DFT results

BiSTe (C2/m, no. 12), biaxially strained by +1% in the (001) plane by DFT-PBEsol => longest distance from S to its first shell of neighbours 3.037 Å, strain normal to the (001) plane -0.056 %